DFT results

We ran r²SCAN on B₄PtY (space group I4/mmm, no. 139) and found that its bulk modulus is 207 GPa.
We ran r2SCAN+U on pyrophanite (manganese(II) titanate) and found that its theoretical optical absorption edge minus bandgap is 0.06 eV, its birefringence at a wavelength of 589 nm is 0.139 and its index of refraction n for 589 nm light is 2.60. In experiments on it, the size of the birefringence is 0.27 (pyrophanite, at 589 nm) and the refractive index is 2.481 (pyrophanite, single crystal, at 589 nm, in the basal plane, relative to air).
We ran r2SCAN-L on Ti3GaC (space group Pm-3m) (-1.5% biaxial strain in the (001) plane) and found that its electronic density of states near the Fermi level (within about 0.2 eV) is 0.615 states/eV per atom, its strain energy is 8.139 meV atom⁻¹ and its mean in-plane stress σ∥ (positive = tensile) is -6.100 GPa.
We ran r2SCAN+rVV10 shifted to the HSE06 gap on C₁₇H₁₂BrFN₂O₂ (space group P1̄, no. 2) and found that its long-wavelength refractive index is 1.86, its high-frequency dielectric constant ε∞ is 3.48, its index of refraction n for 589 nm light is 1.98, its birefringence in the long-wavelength limit is 0.387, its birefringence at a wavelength of 589 nm is 0.569 and its νd is 6.9.
When NbNiRb₂S₄ (space group Fddd, no. 70) is calculated with HSE06, the max abs(m) in Ni atomic spheres is 0.93 Bohr magnetons.
When MgO₆SeZn₂ (space group C2/c, no. 15) is calculated with r²SCAN, the E_above_hull is 79 meV atom⁻¹, the E_coh per atom is 3.94 eV atom⁻¹ and the theoretical density is 5.18 g cm⁻³.
We ran r2SCAN+rVV10 on Ga2Te3 (space group Cc) (at 600 K) and found that its lattice component of thermal conductivity (κl) is 1.5 W m⁻¹ K⁻¹, its monoisotopic lattice thermal conductivity is 1.5 W m⁻¹ K⁻¹, its κ_lat (grain size 100 nm) is 1.1 W m⁻¹ K⁻¹, its phonon thermal diffusivity is 1.2 mm²/s, its isochoric heat capacity Cv is 1.32 MJ/(m³ K) and its heat-capacity-weighted relative anharmonic linewidth (% of phonon frequency) is 2.7.
When sodium tetrahydroxyborate (space group P2₁/c, no. 14) is calculated with r2SCAN+rVV10, the mean Na Bader volume is 8.3 Å^3, the mean H Bader volume is 2.1 Å^3, the mean B Bader volume is 1.2 Å^3 and the mean O Bader volume is 16.3 Å^3.